First-principles data

We ran r2SCAN on Sc2Rh5Ga (space group Pbam) and found that its cell volume is 237.3 Å³ and its number of atoms in the cell is 16. When Ag2CdGeSTe3 (space group Cm) is calculated with PBEsol, the volume of the unit cell (16 atoms) is 458.4 Å³. When CuNb4Si (space group P4/mcc) is calculated with PBEsol, the unit cell volume (12 atoms) is 190.0 Å³. When MgIrCu2 (space group P4/mmm) is calculated with PBEsol, the unit cell volume (4 atoms) is 52.60 Å³ and the volume per atom is 13.15 Å³. When Al2K2S3Se (space group Cm) is calculated with PET-OMAD-S+D3(BJ) (machine-learned potential), the unit cell volume (16 atoms) is 321.0 Å³. When Li2GaScO4 (space group I-4) is calculated with HSEsol, the cell volume V (Z = 2) is 180.6 Å³ and the volume per atom is 11.29 Å³. We ran r2SCAN on Ba24O36VZr5 (space group P-1) and found that its unit-cell volume (66 atoms) is 1202 Å³. When Fe5Hf4Y (space group P4/mmm) is calculated with PBEsol, the volume of the conventional unit cell (Z = 1) is 153.0 Å³ and the volume per atom is 15.30 Å³. When F12S2Si (space group R-3) is calculated with optB86b-vdW, the cell volume (hexagonal axes, 45 atoms) is 598.5 Å³. When LiAuS (space group Cmme) is calculated with HSE06+D3, the cell volume V (Z = 4) is 212.5 Å³. When Rb2AgRhCl6 (space group P-3m1) is calculated with PBEsol, the unit cell volume (10 atoms) is 273.5 Å³ and the volume per atom is 27.35 Å³. We ran PET-OMAD-S+D3(BJ) (machine-learned potential) on CaHgS3Zn (space group P3m1) and found that its cell volume V is 142.8 Å³ and its number of formula units Z is 1. We ran r2SCAN on Zr12ON3 (space group P312) and found that its unit-cell volume is 292.7 Å³ and its number of atoms in the cell is 16. We ran MACE-MPA-0+D3(BJ) (machine-learned potential) on Al2InP3 (space group Imm2) and found that its cell volume V is 263.6 Å³ and its number of formula units Z is 2. We ran SCAN on CoSb3 skutterudite and found that its volume of the conventional unit cell is 729.4 Å³ and its number of atoms in the cell is 32. When Au3Mg6Pd (space group P21/m) is calculated with r2SCAN, the unit cell volume is 355.6 Å³, the number of atoms in the cell is 20 and the volume per atom is 17.78 Å³. We ran r2SCAN on AcB2Ru2 (space group Fddd) and found that its volume of the unit cell is 629.2 Å³, its number of atoms in the cell is 40 and its volume per atom is 15.73 Å³. We ran MEAM (force field) on Cu5Ni (space group C2/m) and found that its unit cell volume (Z = 2) is 139.7 Å³ and its volume per atom is 11.64 Å³. When TaNbN2 (space group Imm2) is calculated with PBE, the unit cell volume is 87.46 Å³, the number of formula units Z is 2 and the volume per atom is 10.93 Å³. We ran r2SCAN on BBaCsF4H4O4Zn (space group I-4) and found that its volume of the unit cell is 440.6 Å³ and its number of formula units Z is 2. When TlMgPO4·6H2O (space group Pmn21) is calculated with r²SCAN+rVV10, the volume of the conventional unit cell (Z = 2) is 459.0 Å³ and the volume per atom is 9.180 Å³. We ran r²SCAN+rVV10 on AgAl3Sb2Te2 (space group P-4m2) and found that its conventional cell volume is 238.1 Å³ and its number of formula units Z is 1. When NbSi4W (space group Amm2) is calculated with PBEsol, the volume of the conventional unit cell is 169.3 Å³, the number of formula units Z is 2 and the volume per atom is 14.11 Å³. We ran LDA on HfIr4Zr (space group F-43m) and found that its volume of the unit cell is 385.6 Å³, its number of atoms in the cell is 24 and its volume per atom is 16.07 Å³.